First-principles data

compound; method; remark; result
amorphous Si–Y–O (21.4 at.% Si, 14.3 at.% Y and 64.3 at.% O); r²SCAN+rVV10; a learned potential made the glass; "average Z*(O) -1.88 e; average Z*(Si) 3.22 e; average Z*(Y) 3.63 e"
amorphous B–Si–Al–O (22 at.% B, 10.2 at.% Si, 5.7 at.% Al and 62 at.% O); r²SCAN+rVV10; a learned potential made the glass; "average Z*(Al) 2.73 e; average Z*(B) 2.22 e; average Z*(O) -1.57 e; average Z*(Si) 3.24 e"
amorphous AsTeS (atomic ratio As:Te:S = 35:53:12); r²SCAN+rVV10; a learned potential made the glass; "average Z*(As) 1.35 e; average Z*(S) -1.64 e; average Z*(Te) -0.44 e"
amorphous Nb76Hf24 oxide; r²SCAN+rVV10; a learned potential made the glass; "average Z*(Hf) 5.51 e; average Z*(Nb) 6.04 e; average Z*(O) -2.48 e"
amorphous Si–Ba–La–O–N (26.7 at.% Si, 7.6 at.% Ba, 3.8 at.% La, 51.9 at.% O and 9.9 at.% N); r²SCAN+rVV10; a learned potential made the glass; "average Z*(Ba) 2.68 e; average Z*(La) 3.88 e; average Z*(N) -2.21 e; average Z*(O) -1.89 e; average Z*(Si) 3.19 e"